Simulation summary

- 2H-molybdenum disulphide, complex formed by a rhenium substitutional on molybdenum and an oxygen substitutional on sulfur: HSE06 (remark: the donor level of Re_Mo is probably too deep) binding energy (positive if they attract) (O_S(0) + Re_Mo(+1) → O_S–Re_Mo(+1)) -0.19 eV, binding energy (positive if they attract) (O_S(0) + Re_Mo(0) → O_S–Re_Mo(0)) -0.09 eV
- wurtzite AlN in P63mc, C on N's site next to Ga on Al's site: r2SCAN (remark: C_N–Ga_Al(+5) may not be converged; C_N(+5) may not be converged) binding energy (positive if they attract) (C_N(+5) + Ga_Al(0) → C_N–Ga_Al(+5)) 0.84 eV
- InGaZnO₄ (IGZO) in No. 10, complex formed by a nitrogen substitutional on oxygen and gallium on the zinc site, compositionally ordered alloy: PBE0 (remark: Ga_Zn–N_O(+4) may not be converged; the host may rearrange around N_O(+3); N_O(+3) may not be converged) binding energy (positive if they attract) (Ga_Zn(+1) + N_O(+3) → Ga_Zn–N_O(+4)) -1.27 eV
- theta-aluminum oxide in No. 12, complex formed by an aluminum-site vacancy and a silicon substitutional on aluminum: r2SCAN (remark: the host may rearrange around Si_Al–v_Al(-1)) binding energy (positive if they attract) (Si_Al(+1) + v_Al(-2) → Si_Al–v_Al(-1)) 0.98 eV